Computed values

Q: What does r2SCAN meta-GGA give for SrPd3Ga9 (C2/m, No. 12)?
A: The interband ε2 (3 eV) is 13 and the interband ε2 (5 eV) is 7.1.